tetragonal ordered Hf1.5Zr1.5Os in P4/mmm; DFT (r2SCAN); epitaxial strain on diamond(001) (best symmetry-preserving lattice match) 9.8 %; area of the smallest commensurate cell on diamond(001) with at most 2% strain 51 Å²; in-plane strain for the best simple symmetry-conserving match to (001)-oriented diamond 9.8 %; misfit strain for the best simple match to diamond(001) 9.8 %